Calculated properties

Formula	Theory	Phonon-limited resistivity along the most conductive direction at room temperature, including spin-orbit coupling [uOhm cm]	Anisotropy of the resistivity tensor (largest/smallest eigenvalue) with spin-orbit effects	Phonon contribution to the resistivity at 77 K (Ziman formula, spin-orbit effects included) [uOhm cm]	Phonon-limited TCR at room temperature with SOC [% per K]	Drude scattering time τ at room temperature (with SOC) [fs]	PBEsol+SOC intraband plasma frequency [eV]
Hf$_2$TlC MAX phase	DFT-PBEsol	8.76	7.94	2.00	0.383	25.8	3.92